DFT results

Task: estimate the r2SCAN+U result for tetragonal mercury scandium chromium fluoride (HgSc₅Cr₅F₃₀) [#82].
Answer: volume of the conventional unit cell 1215 Å³ and number of formula units Z 2

Task: estimate the GGA-PBEsol result for hexagonal iridium silicide (Ir₂Si₃) [#194].
Answer: volume of the conventional unit cell 151.0 Å³ and number of atoms in the cell 10

Q: What does HSEsol give for cubic strontium scandium ruthenium oxide (Sr₂ScRuO₆) [#225] (remark: not the ground state)?
A: The volume of the conventional unit cell is 492.8 Å³, the number of atoms in the cell is 40 and the volume per atom is 12.32 Å³.

Task: estimate the PBEsol+D3 result for Sn2Ge5Si [P3m1].
Answer: unit-cell volume 200.5 Å³ and number of formula units Z 1

Q: What does r2SCAN+rVV10 give for monoclinic lanthanum cobalt platinum bromide (La₆CoPt₂Br₃) [#12]?
A: The conventional cell volume is 708.2 Å³, the number of formula units Z is 2 and the volume per atom is 29.51 Å³.

Q: What does r²SCAN give for monoclinic copper mercury sulfide (Cu₉Hg₂S₇) [#5]?
A: The unit cell volume is 623.9 Å³ and the number of atoms in the cell is 36.

Q: What does r²SCAN give for monoclinic Ge₃Se₂S [#12]?
A: The unit cell volume is 513.4 Å³ and the number of formula units Z is 4.

Task: estimate the r²SCAN result for orthorhombic Pd-Pt-Cu compound Pd₂PtCu₄ [#71].
Answer: cell volume V 189.3 Å³, number of formula units Z 2 and volume per atom 13.52 Å³

Q: What does GGA-PBE give for hexagonal Na-In compound NaIn₂ [#191]?
A: The unit cell volume is 81.60 Å³ and the number of atoms in the cell is 3.

Q: What does HSEsol give for Ag3HgPO4 [P2]?
A: The unit cell volume (18 atoms) is 257.0 Å³ and the volume per atom is 14.28 Å³.

Task: estimate the r²SCAN result for tetragonal Sc-Ti-Co-Pd compound ScTiCoPd₅ [#123].
Answer: unit cell volume (Z = 2) 237.4 Å³

Task: estimate the r²SCAN result for orthorhombic tungsten chromium boride (W₃CrB₄) [#44].
Answer: cell volume 157.8 Å³ and number of atoms in the cell 16

Task: estimate the vdW-DF result for orthorhombic Ta-Mo-W compound TaMoW₂ [#47].
Answer: volume of the unit cell (4 atoms) 67.68 Å³

Q: What does rigid-ion Morse (force field) give for Ca2SnTiO6 [P4/mmm]?
A: The unit cell volume (10 atoms) is 121.9 Å³.

Task: estimate the SevenNet-l3i5 (machine-learned potential) result for cubic Pd-In compound PdIn [#221].
Answer: unit cell volume 36.23 Å³ and number of atoms in the cell 2

Task: estimate the r2SCAN+rVV10 result for trigonal lithium tin telluride (Li₂SnTe₂) [#164].
Answer: unit-cell volume (10 atoms) 265.7 Å³